Computed values

r2SCAN+rVV10 run on a-Ta0.59Sr0.18Zr0.18Si0.05O2.11 (remark: a learned potential made the glass) finished: harmonic specific heat at 500 K = 0.394 J/(g K), harmonic specific heat at 600 K = 0.408 J/(g K)
HSE06 run on CrAl2O5 [Cmcm] finished: calculated energy band gap = 2.55 eV
r2SCAN+rVV10 with dielectric-dependent hybrid r2SCAN band edges run on F-43m BeTe(110) on Fd-3m Ge(110) finished: valence band offset of BeTe with respect to Ge = -1.19 eV
r2SCAN with HSE06 band edges run on CaMg2As2 [P-3m1], Co on Mg's site, in the growth that favours it most finished: defect formation energy with EF halfway between the VBM and CBM = 0.64 eV
PBEsol, from the Fermi surface run on Pt3Ti5 [P63/mcm] finished: mean plasma frequency = 2.53 eV
r2SCAN shifted to the HSE06 gap run on ScYGe2O7 [C2] finished: static index of refraction (electronic only) = 1.80, high-frequency relative permittivity = 3.25, optical constant n at 589 nm = 1.83, zero-frequency electronic birefringence Δn(0) = 0.040, birefringence at 589 nm = 0.042, Abbe number = 49
r2SCAN+rVV10 with HSE06 band edges run on Na(110) contact to Ge(110), lattice match 2 (remark: this method failed a lab check: a barrier's change between two metals on one substrate) finished: n-SBH = 0.794 eV, p-SBH = -0.123 eV
r2SCAN + spin-orbit coupling run on Y5La11O24 [C2], holes finished: S (300 K, doping 1e+18 cm⁻³) = 570 uV/K, S (300 K, doping 1e+19 cm⁻³) = 374 uV/K, S (300 K, doping 1e+20 cm⁻³) = 192 uV/K, S (300 K, doping 1e+21 cm⁻³) = 63 uV/K